With DFT-r2SCAN, we obtain for Yb2RhOsO6 (C2/m) a magnetic moment of 3.0 μB/formula unit.
Calculations on Fe3Pt (I4/mmm) with DFT-r2SCAN yield a net magnetic moment per f.u. of 9.29 μB.
Calculations on YCrAs3 (Pmc2_1) with DFT-r2SCAN yield a net magnetic moment of 0.00 μB/formula unit.
Calculations on TiCrN2 (P4/mmm) with DFT-PBE (remark: other calculations of this phase find no net moment) yield a net magnetic moment per f.u. of 2.48 μB.
Calculations on LiNiF3 (R3c) with r2SCAN+U yield a net moment per formula unit of 0.00 μB.
Calculations on Mn2Pt3 (I4/mmm) with DFT-PBEsol (remark: not the ground state) yield a total spin moment of 8.27 μB/formula unit.
Calculations on Li3SbS4 (I-42m) with r2SCAN+rVV10 yield a total spin moment of 0.00 μB per formula unit.
With r2SCAN+rVV10, we obtain for Cs5InTe4 (I-42m) a total magnetic moment per formula unit of 0.00 μB.
Calculations on Ru3P4 (P-6m2) with r2SCAN+rVV10 yield a total spin moment of 0.00 μB per formula unit.
Calculations on Co3Ag3Sn2 (R-3m) with DFT-PBEsol (remark: another spin order may be lower) yield a net moment of 3.26 μB/formula unit.
With DFT-r2SCAN, we obtain for Li4PdSn (Cmcm) a magnetic moment per formula unit of 0.00 μB.
With r2SCAN+rVV10, we obtain for NaGe2MoO6 (C2/c) a total spin moment of 3.0 μB/formula unit.
With DFT-r2SCAN, we obtain for L21 ScPd2Al a magnetic moment of 0.00 μB per formula unit.
Calculations on MnFe3PdCo5 (Pmm2) with DFT (LDA) (remark: doubtful; another spin order may be lower) yield a magnetic moment of 11.06 μB per formula unit.
With BEEF-vdW, we obtain for ScAuGe (P-6m2) a total spin moment of 0.00 μB/formula unit.
With DFT-PBEsol, we obtain for VMoAl3Si (Pc) a net magnetic moment per f.u. of 0.00 μB.
With DFT-r2SCAN, we obtain for Hf2BN (R-3m) a magnetic moment per formula unit of 0.00 μB.
Calculations on SbSBr (Pnma) with optB86b-vdW yield a net moment per formula unit of 0.00 μB.
With DFT-r2SCAN, we obtain for MnNi2ZnN (P4/mmm) a magnetic moment of 0.00 μB/formula unit.
Calculations on LaFeGe2O7 (P3221) with r2SCAN+U yield a magnetic moment per formula unit of 0.00 μB.
Calculations on In4Se3S2 (C2/m) with r2SCANh yield a total magnetic moment per formula unit of 0.00 μB.
With r2SCAN+rVV10, we obtain for SiO2 (P2/m) a net magnetic moment per f.u. of 0.00 μB.
Calculations on KCuVBr5 (C2/c) with r2SCAN+U+rVV10 yield a magnetic moment of 2.0 μB per formula unit.
Calculations on Nb4SiSe8 (P6_3mc) with r2SCAN+rVV10 yield a total magnetic moment of 0.00 μB per formula unit.
With DFT-r2SCAN, we obtain for CsU2Pt4 (Immm) a net magnetic moment per f.u. of 0.00 μB.
Calculations on BiZr2O2 (P-3m1) with r2SCAN+rVV10 yield a total magnetization of 0.00 μB per formula unit.
Calculations on Ho2O2(CN2) (P-3m1) with DFT-r2SCAN (remark: 4f moments left out) yield a magnetic moment of 0.00 μB per formula unit.
With DFT-PBEsol, we obtain for Mn3FeC4 (Pmm2) (remark: another spin order may be lower) a magnetic moment of 3.58 μB per formula unit.
Calculations on CaGaP (Pnma) with DFT-HSE06 yield a magnetic moment of 0.00 μB/formula unit.
Calculations on Mn5Si3-type Ti5Si3 with DFT-r2SCAN yield a net magnetic moment per f.u. of 0.00 μB.
Calculations on ReCl6 (P-31m) with DFT (LDA) (remark: doubtful: the smearing may have much effect on the result) yield a total magnetization of 0.00 μB per formula unit.
With DFT-r2SCAN, we obtain for ScHfInAl (P4mm) a total spin moment of 0.6 μB per formula unit.